Computed values

At the DFT-LDA level, AlSBr in Pmn21 shows a formation energy from the elements of -1.28 eV atom⁻¹. At the hybrid DFT (HSE06) level, CsSbSe₂ in P2₁/c, #14 shows a calculated energy band gap of 1.99 eV. According to DFT-LDA, CsRb3Na4Se2Te2 in I4mm has an average volume per atom of 32.2 A^3/atom. At the HSE06+D3 level, NaAgTlGaPo4 in I-4 shows a calculated smallest direct band-gap energy Eg,dir of 0.09 eV, a density of 7.26 g/cc and an energy relative to competing phases of 181 meV/atom. According to BEEF-vdW, TaV3Ir2Co4 in Pmc21 has a density of states N(E) averaged over approximately EF ± 0.4 eV of 0.979 states/eV per atom. At the r²SCAN+rVV10 level, the (0 2 1) Sc₂Te₅O₁₃ surface in P1̄, #2 (2 O termination above Sc₂Te₃O₇, from the bulk band edges) shows a conduction band minimum below the vacuum level of 3.25 eV. According to DFT (r2SCAN), YZnSi in P6₃/mmc, #194 has a Vzz(Zn) of 3.19 ×10²¹ V/m², an EFG asymmetry parameter η at the Zn site of 0.00, an unsigned quadrupole coupling constant (QCC) of Zn of 9.41 MHz, a highest zero-field quadrupole resonance frequency of the Zn nuclei of 2.82 MHz, a Vzz(Si) of -0.46 ×10²¹ V/m² and an EFG asymmetry parameter η at the Si site of 0.00. At the r²SCAN with HSE06 band edges level, the Nᵢ defect in orthorhombic zirconium(IV) nitride (assuming phase equilibrium with the bulk decomposition products) (remark: further charges may be stable) shows a formation energy at the VBM for charge state +3 of 1.59 eV, a formation energy at the VBM for charge state +2 of 2.09 eV, a formation energy at the VBM for charge state +1 of 2.60 eV, a formation energy at the VBM for charge state 0 of 3.93 eV, a formation energy at the VBM for charge state -1 of 4.71 eV and a formation energy at the VBM for charge state -2 of 7.29 eV. According to r²SCAN+rVV10, BiInSe₃ in Pnma, #62 has a ⟨V_Bader⟩(Bi) of 25.9 Å3, a ⟨V_Bader⟩(In) of 16.9 Å3 and a ⟨V_Bader⟩(Se) of 31.3 Å3. At the LDA+U level, KNa2VO4 in I-42m shows a c33 of 53.07 GPa, a c44 of 21.08 GPa, a νH of 0.329, a polycrystalline longitudinal elastic wave velocity vl of 5.197 km/s, a polycrystalline transverse sound velocity of 2.624 km/s and a Debye temperature derived from elastic moduli of 363.3 K. At the hybrid DFT (HSE06) level, Zn₃Mn₂Ta₆O₂₀ in P1, #1 shows a bandgap calculated with spin–orbit coupling (SOC) of 3.01 eV. At the DFT-LDA level, Cs₂Pt₃Te₄ in Fmmm, #69 shows an electron band mass of 0.59 m₀. At the OFR2 level, SbInPAs in R3m (at 2 GPa) shows a density of states N(E) averaged over approximately EF ± 0.2 eV of 0.186 states/eV per atom and an average Fermi velocity of 4.929 10⁵ m/s. According to DFT (r2SCAN), the (2 1 1) ScCu surface in Pnma, #62 (remark: perhaps lowered by a distortion) has a surface formation energy of 1.39 J/m^2. According to a fit to the RPA's screening (on r²SCAN's bands), InGa₂Sb₃ in Cc, #9 has a range-separation parameter of 1.13 Å⁻¹. At the Boltzmann equation in r²SCAN, with Na's mass set to 137 level, Na₆Hf₂O₇ in C2/c, #15 (temperature: 300, mass of: Na, mass: 137.0) shows a wave-like tunneling fraction of the lattice thermal conductivity at 300 K from the Boltzmann transport equation in r2SCAN with the mass of one element altered of 16.27 %, a Γ_4ph/Γ_total of heat-carrying phonons at 300 K (r2SCAN, BTE, mass of one element changed) of 7.6 %, a mean free path above which phonons carry half of the heat at 300 K (Boltzmann transport equation, r²SCAN, altered mass for one element) of 25.4 nm, a lattice thermal conductivity along the a axis at 300 K from the Boltzmann transport equation in r2SCAN with the atomic mass of one element changed of 2.62 W/(m·K), a phonon thermal conductivity along the b axis at T = 300 K from r²SCAN Boltzmann transport calculations with the mass of one atomic species modified of 2.50 W/(m·K) and a lattice thermal conductivity along the c axis at 300 K (BTE, r2SCAN, one element's mass modified) of 2.16 W/(m·K).